Simulation summary

Compound, Symmetry, Theory, Result
ScHf4Se8, R-3m, r²SCAN, C11 135 GPa; C12 30.5 GPa; C13 31.9 GPa; C33 84.4 GPa; C44 36.1 GPa; C14 -10.1 GPa
LaMnRhGe2, I-4m2, r²SCAN, C11 182 GPa; C12 67.2 GPa; C13 74.8 GPa; C33 166 GPa; C44 72.0 GPa; C66 60.1 GPa
LaAuZn3, Cmcm, r²SCAN, C11 107 GPa; C12 72.4 GPa; C13 80.7 GPa; C22 107 GPa; C23 71.1 GPa; C33 100 GPa
SrIn2CrF8, P-1, r2SCAN+U, C44 31.6 GPa; C55 19.3 GPa; C66 37.6 GPa; C14 0.3 GPa; C15 -1.2 GPa; C16 5.4 GPa